{"compound": "Al₂BaSb₂O₇", "space_group": "R32, #155", "method": "r2SCAN", "remark": "signs depend on the cell's orientation", "piezoelectric stress constant (e11) [C/m²]": -0.26, "piezoelectric stress constant (e14) [C/m²]": -0.04}
{"compound": "La3CuSnSe7", "space_group": "P63", "method": "r²SCAN+rVV10 and r²SCAN", "remark": "signs depend on the cell's orientation", "piezoelectric stress constant (e14) [C/m²]": -0.02, "piezoelectric stress constant (e15) [C/m²]": -0.16, "piezoelectric stress constant (e31) [C/m²]": -0.46, "piezoelectric stress constant (e33) [C/m²]": 1.02}
{"compound": "MoCa₃N₄", "space_group": "Pmn2₁, #31", "method": "r2SCAN", "remark": "signs depend on the cell's orientation", "piezoelectric stress constant (e15) [C/m²]": 0.24, "piezoelectric stress constant (e24) [C/m²]": 0.22, "piezoelectric stress constant (e31) [C/m²]": 0.47, "piezoelectric stress constant (e32) [C/m²]": 0.45, "piezoelectric stress constant (e33) [C/m²]": -1.54}
{"compound": "GaCu₂GdSr₂O₇", "space_group": "Ima2, #46", "method": "r²SCAN and HSE06", "remark": "signs depend on the cell's orientation", "piezoelectric stress constant (e15) [C/m²]": -0.20, "piezoelectric stress constant (e24) [C/m²]": -0.04, "piezoelectric stress constant (e31) [C/m²]": -0.29, "piezoelectric stress constant (e32) [C/m²]": 0.04, "piezoelectric stress constant (e33) [C/m²]": 0.64}
{"compound": "In3(PO4)2", "space_group": "I-43d", "method": "r2SCAN", "remark": "signs depend on the cell's orientation", "piezoelectric stress constant (e14) [C/m²]": 0.95}
{"compound": "AlGaO₃", "space_group": "Pna2₁, #33", "method": "r2SCAN", "remark": "signs depend on the cell's orientation", "piezoelectric stress constant (e15) [C/m²]": -0.57, "piezoelectric stress constant (e24) [C/m²]": 0.18, "piezoelectric stress constant (e31) [C/m²]": 0.03, "piezoelectric stress constant (e32) [C/m²]": 0.74, "piezoelectric stress constant (e33) [C/m²]": -1.03}
{"compound": "GaIn₃N₄", "space_group": "Cm, #8", "method": "r2SCAN", "remark": "signs depend on the cell's orientation", "piezoelectric stress constant (e11) [C/m²]": 0.44, "piezoelectric stress constant (e12) [C/m²]": -0.59, "piezoelectric stress constant (e13) [C/m²]": 0.06, "piezoelectric stress constant (e15) [C/m²]": 0.63, "piezoelectric stress constant (e24) [C/m²]": 0.04, "piezoelectric stress constant (e26) [C/m²]": -0.45}
{"compound": "Mg₂Ge₂As₃P", "space_group": "C2, #5", "method": "r2SCAN", "remark": "signs depend on the cell's orientation", "piezoelectric stress constant (e14) [C/m²]": 0.06, "piezoelectric stress constant (e16) [C/m²]": -0.09, "piezoelectric stress constant (e21) [C/m²]": -0.04, "piezoelectric stress constant (e22) [C/m²]": -0.01, "piezoelectric stress constant (e23) [C/m²]": 0.10, "piezoelectric stress constant (e25) [C/m²]": 0.02}